[DD-RSH-CAM] 2H-molybdenum disulfide, Ba substituting for Mo (Ba_{Mo}) (remark: further charges may be stable): emission FWHM at 300 K for electron capture in charge state 0 = 0.18 eV
[MGGAC] Cu1 Ir2 Ta1 (I4/mmm, tetragonal): D(E) averaged from about 0.4 eV below to about 0.4 eV above E_F = 0.488 states/eV per atom
[DFT-r2SCAN] Ag1 Cl1 F6 K2 (P-1, triclinic): number of electrons in occupied 3p states per K atom = 6.0, band center ε_3p − E_VBM of occupied K states = -10.62 eV, number of electrons in occupied 4d states per Ag atom = 8.9, band center ε_4d − E_VBM of occupied Ag states = -3.78 eV, number of electrons in occupied 3p states per Cl atom = 4.6, band center ε_3p − E_VBM of occupied Cl states = -1.53 eV
[r²SCAN with HSE06 band edges] Cu1 In1 Se3 Zr1 (Cmcm, orthorhombic), Nb substituting for Zr (Nb_{Zr}): zero-phonon energy for electron capture at a centre of charge +1 = 0.54 eV, lattice relaxation energy for electron capture by the +1 charge state = 0.19 eV, mean phonon energy of the q → q − 1 electron-capture transition with q = +1 = 16 meV, lower bound on the Huang–Rhys factor S for electron capture in charge state +1 = 11.8, classical nonradiative multiphonon (NMP) barrier for electron capture in charge state +1 = 0.16 eV, PL peak position for radiative electron capture by the +1 charge state = 0.35 eV
[r²SCAN with HSE06 band edges] Ba3 Lu4 O9 (R32, rhombohedral), O vacancy (V_{O}), defect on 9d at 0.55, 0, 0, under the growth conditions where it forms most easily (remark: further charges may be stable; The perfect crystal gains by a distortion that a defect or a carrier set off in another calculation, so it is probably unstable at 0 K, and these numbers are for the undistorted form; From another starting structure this defect rearranged the whole cell, so a lower form exists, its energies are upper limits, and its levels may be wrong): defect formation enthalpy with the Fermi energy at midgap = -0.99 eV
[DFT-PBEsol] BaZnC2O6 (R-3m): formation energy per atom = -1.90 eV/atom
[DFT-r2SCAN] N3 Ta1 Zr1 (R3c, rhombohedral), (10-14) surface plane: E_surf = 1.77 J m⁻²
[DFT-r2SCAN] Cu2 Ge1 S2 Te2 Zn1 (Fmm2, orthorhombic): mean phonon frequency = 161 cm⁻¹, Θ_D from the first moment of the phonon DOS = 310 K, maximum phonon gap width Δω_max = 28 cm⁻¹, vibrational energy at 0 K = 30.0 meV atom⁻¹, mass-specific isochoric heat capacity at 298 K = 0.321 J/g·K
[DFT-r2SCAN] D022 niobium trialuminide, Pb substituting for Nb (Pb_{Nb}), 1 out of 9: lattice parameter a = 3.884 Å, length of lattice vector c = 8.610 Å, avg. dopant–NN distance (12 neighbors) = 2.953 Å, atomic volume change ΔΩ/Ω_0 = 3.027 %
[DFT-HSE06] Ga1 In2 La3 (P-3m1, trigonal): formation energy per atom = -0.62 eV/atom
[r²SCAN+U] Cs2UCl6 (P-3m1): shear modulus of elasticity = 7.1 GPa, Young modulus = 18.3 GPa, Poisson coefficient = 0.28, calculated density = 3.95 g/cm^3, K = 13.9 GPa, universal elastic anisotropy index = 0.22 [lab value: density 4.04 g/cm³ (x-rays)]
[DFT-r2SCAN] Ti2Nb3Cu2 (C2/m): magnitude of the Cu quadrupole coupling constant = 9.61 MHz, highest ν_NQR(Cu) = 5.48 MHz
[DFT-r2SCAN] La1 P3 Y2 (Immm, orthorhombic): mean net atomic charge of La from Bader analysis = 1.70 e, mean net atomic charge of Y from Bader analysis = 1.87 e, mean net atomic charge of P from Bader analysis = -1.81 e
[HSE06 + spin-orbit coupling] tungsten trioxide (Pbcm, orthorhombic), negative charge carriers (e⁻): absolute Seebeck coefficient S(T = 600 K) at doping level N = 1e+18 cm⁻³ = -596 μV/K, absolute Seebeck coefficient S(T = 600 K) at doping level N = 1e+19 cm⁻³ = -398 μV/K, absolute Seebeck coefficient S(T = 600 K) at doping level N = 1e+20 cm⁻³ = -205 μV/K, absolute Seebeck coefficient S(T = 600 K) at doping level N = 1e+21 cm⁻³ = -45 μV/K
[DFT-r2SCAN] Ca4CmO(BO3)3 (Cm, monoclinic): average volume per atom = 12.7 Å³/atom
[DFT-r2SCAN] Sc3PtZn2 (P-3m1): ħω_p,a = 4.3 eV, c-axis plasma frequency = 3.6 eV
[DFT-r2SCAN] Cu2 In2 Mg1 S5 (Cm, monoclinic): computed E_g^dir = 0.42 eV
[DFT-r2SCAN] Ba1 O6 Pt1 Sb1 (P312, trigonal): spontaneous magnetization = 0.083 T, spin polarization at E_F = -98 %
[r²SCAN+U] Bi2 Mg1 Ni1 O6 (P21/c, monoclinic) (remark: has imaginary modes; may be too low, without LO-TO splitting): highest lattice vibrational frequency = 537 cm⁻¹
[DFT-r2SCAN] ZrO2 (P42/nmc): formation energy per atom = -3.71 eV/atom [lab value: ZrO2 (phase not stated): formation enthalpy -1101.3 kJ/mol, or -3.8047 eV/atom (298 K)]
[DFT-HSE06] Ba3 N2 O12 Si6 (P-3, trigonal): computed E_g^dir = 6.61 eV, computed band gap in the presence of spin-orbit coupling = 6.35 eV [lab value: optical gap 5.25 eV (powder, Tauc plot with exponent 1/2, diffuse reflectance)]
[DFT-r2SCAN] lanthanum tantalum oxynitride (Pmc21, orthorhombic): dE_g/dP = -44.0 meV/GPa, computed derivative of the band gap with respect to ln V = 7.46 eV, computed volume deformation potential of the minimum direct band gap = 8.69 eV, K = 170 GPa
[DFT-r2SCAN] CaLaCu4Si2 (P-6m2): compression modulus = 79 GPa
[r²SCAN+rVV10] Pm-3m LaPb3(100) on C2/m Nb2Se(001): ideal work of separation (W_sep) = 1.27 J m⁻², shortest interatomic distance across the interface = 2.88 Å, work function of the film minus that of the substrate = -0.31 eV
[DFT-r2SCAN] Rh1 Sb1 Se1 (P213, cubic) (remark: without LO-TO splitting): highest optical phonon frequency at Γ = 243 cm⁻¹
[r²SCAN+rVV10] CH4FrN3 (Pnma, orthorhombic): VB1–VB2 splitting = 0.00 eV
[HSE06 + spin-orbit coupling] junction between AlGaAs (Al fraction 0.125) and InGaAs (In fraction 0.0625), pseudomorphic on GaAs(110): conduction band offset (second layer relative to the first layer) = -0.130 eV, valence band offset (first layer relative to the second layer) = -0.108 eV, computed band gap of the first layer = 1.441 eV, computed band gap of the second layer = 1.203 eV
[r²SCAN + spin-orbit coupling] As1 Cr1 La1 O1 (P4/nmm, tetragonal): magnetocrystalline anisotropy energy per unit volume = 0.34 MJ/m³, magnetocrystalline anisotropy energy = 0.16 meV per magnetic atom
[DFT-r2SCAN] Mg9 Rh2 Y3 (Immm, orthorhombic): DOS at the Fermi level = 0.69 per eV per atom
[PET-OMat-S (machine-learned potential)] Co2 Ir1 Ru2 (R3m, rhombohedral): formation energy per atom = 0.14 eV/atom
[HSE12s] RhPt2Zn (P4/mmm): lowest q = 0 optical phonon frequency ν_opt (minus sign if imaginary) = 113.1 cm⁻¹
[DFT-r2SCAN] Au2 Mg1 Sr1 Zn1 (I-4m2, tetragonal): real part of the relative permittivity at 633 nm = -13, imaginary part of the dielectric function at 633 nm = 8.7